First-principles data

At the DFT-HSE06 level, Be substituting for B adjacent to a N-on-B antisite in hexagonal BN shows a binding energy (Be(B)× + N(B)• → (Be(B)-N(B))•, positive means attraction) of 2.36 eV, a binding energy (Be(B)′ + N(B)• → (Be(B)-N(B))×, positive means attraction) of 1.53 eV and a binding energy (Be(B)′ + N(B)× → (Be(B)-N(B))′, positive means attraction) of 0.24 eV.